r²SCAN+rVV10 gives BaSe2 (barium diselenide) (space group C2/c) (T = 300 K) a median mean free path Λ of thermal energy carriers of 14 nm, a median phonon group velocity (heat-carrying modes) of 1.6 km/s and a τ_median of heat-conducting phonons of 8.0 ps. r²SCAN+rVV10 gives FeRbS2 (space group C2/c) (T = 300 K) a median mean free path Λ of thermal energy carriers of 7.2 nm, a median phonon group velocity (heat-carrying modes) of 2.1 km/s and a τ_median of heat-conducting phonons of 3.7 ps.